Simulation summary

HSE gives ScHfN2 (space group No. 194) (remark: doubtful: it includes the strain energy of another functional's geometry) a ΔE_f of -1.91 eV/atom.
r2SCAN+D4 predicts that naquite (iron monosilicide) has a ΔE_f of -0.32 eV/atom. When FeSi (P213) is measured, the formation enthalpy is -80.33 kJ/mol, or -0.4163 eV/atom (298 K).
r²SCAN predicts that Pa4VO10 (space group No. 166) has a ΔE_f of -3.59 eV/atom.
r2SCAN+U predicts that Ba2VO(PO4)2 (space group No. 15) has a ΔE_f of -2.99 eV/atom.
rev-vdW-DF2 predicts that NbMo2Al (space group No. 40) (remark: doubtful: it includes the strain energy of another functional's geometry) has a ΔE_f of -0.22 eV/atom.
GGA-PBEsol gives ordered PbZn0.5Hg0.5Te2 (space group No. 10) a ΔE_f of -0.20 eV/atom.
r2SCAN+rVV10 predicts that Cu2CdSiTe2Se2 (space group C2) has a ΔE_f of -0.32 eV/atom.
HSE gives ordered Sr0.25Ca0.75Mg (space group No. 123) a ΔE_f of -0.06 eV/atom.